Computed values

At the r2SCAN+SOC level, NbTi5C3N3 in P4mm, No. 99 shows a volume of 10.0 Å³/atom.

At the GGA-PBEsol level, RuCoNiCu2Al5 in Amm2, No. 38 shows a volume of 12.4 Å³/atom.

At the r²SCAN level, Nb2Fe5AlB2 in P4/mbm, No. 127 shows a volume of 10.8 Å³/atom.

According to r²SCAN, Sc6Co5Zn in Immm has a volume of 16.2 Å³/atom.

According to r²SCAN, SrIn6Ga2 in P4/mmm, No. 123 has a volume of 25.6 Å³/atom.

According to r²SCAN, Ca2HgO2Br2 in C2/m, No. 12 has a volume of 21.2 Å³/atom.

According to r²SCAN, BeHg3S2Te2 in R3m, No. 160 has a volume of 27.3 Å³/atom.

According to MS0, Ba2HgSe2F2 in P-4m2 has a volume of 25.1 Å³/atom.